DFT results

- HfMg2O4 (space group #12), ε_biax = -2.25% in the (100) plane, all other strains zero: DFT-PBEsol static dielectric constant 11.7